r²SCAN run on MgPd/Ge(111) metal-semiconductor junction finished: interface energy = 0.60 J/m²
r²SCAN + spin-orbit coupling run on CuPt4PdFe2 (P4mm) finished: orbital moments (spins along c, Cu) = -0.003 μB
GGA-PBEsol run on LaSb (P6_3/mmc) finished: density of states within about 0.2 eV of the Fermi level = 0.205 states/eV per atom, mean Fermi velocity = 3.510 10⁵ m/s, energy relative to the P4/mmm structure = -60.80 meV/atom
r²SCAN run on Zn3Ir4Ti (I4/mmm) finished: resistivity times mean free path along worst axis = 12.1 ×10⁻¹⁶ Ω m²
r²SCAN+U+rVV10 run on Cu3Si4O10(OH)2 (P-1) finished: calculated band gap = 2.3 eV
r²SCAN+rVV10 shifted to the HSE06 gap run on Tl2TeI6 (P2_1/c) finished: refractive index at long wavelengths = 2.79, electronic permittivity = 7.81, refractive index at 589 nm = 3.49, birefringence at long wavelengths = 0.022, birefringence at 589 nm = 0.133, onset of direct absorption at 1 per μm = 2.20 eV
r²SCAN run on Sc4Ru3Ga (R-3m) finished: interband ε2 (0.5 eV) = 92, interband ε2 (0.75 eV) = 67, interband ε2 (1 eV) = 39, interband ε2 (1.25 eV) = 26, interband ε2 (1.5 eV) = 20, interband ε2 (2 eV) = 13
r²SCAN+U run on FeBa3O5 (Pnma) finished: elastic constant (C11) = 95.8 GPa, elastic constant (C12) = 54.0 GPa, elastic constant (C13) = 38.5 GPa, elastic constant (C22) = 133 GPa, elastic constant (C23) = 43.8 GPa, elastic constant (C33) = 103 GPa
HSE06 + spin-orbit coupling run on beta-GaS, mobile holes (h⁺) finished: Seebeck coefficient at 300 K (doping 1e+18 per cm³) = 497 μV/K, Seebeck coefficient at 300 K (doping 1e+19 per cm³) = 301 μV/K, Seebeck coefficient at 300 K (doping 1e+20 per cm³) = 123 μV/K
r²SCAN run on CmPt2 (Fd-3m) finished: net magnetic moment = 2.3 μB/atom
GW (G0W0 from PBEsol) run on chalcopyrite AlAgS2, +1.5% shear strain between [110] and [001] finished: calculated smallest direct gap = 3.020 eV; vs measured: unstrained AlAgS2 (chalcopyrite, I-42d): band gap = 3.13 eV
r²SCAN+U run on Co(BF4)F (C2/c) finished: highest phonon frequency = 1145 cm-1, highest longitudinal phonon frequency at gamma = 1145 cm-1, mean phonon frequency = 407 cm-1, Debye temperature of the mean phonon frequency = 780 K, widest phonon gap = 224 cm-1, zero point energy = 75.6 meV/atom
r²SCAN with HSE06 band edges run on Zn3MgS4 (P-43m), sulfur vacancy (VS) finished: zero phonon line (electron capture at charge +1) = 1.87 eV, mean phonon energy (electron capture at charge +1) = 17 meV, classical barrier to nonradiative capture (electron capture at charge +1) = 0.09 eV
r²SCAN run on Ir5RuB4 (C2/m) finished: reflectance (450 nm) = 46 %, reflectance (550 nm) = 51 %, reflectance (633 nm) = 54 %, reflectance (650 nm) = 54 %
r²SCAN+U run on MnFe(PO4)2 (Pmn21), at 300 K finished: cubic forces at classical thermal displacements percent of harmonic = 13, four phonon percent of heat carrying phonons scattering = 10, tunnelling percent of conductivity = 9
r²SCAN run on AlCu3La2 (P6_3/mmc) finished: reflectance (450 nm) = 63 %, reflectance (550 nm) = 66 %, reflectance (633 nm) = 63 %, reflectance (650 nm) = 63 %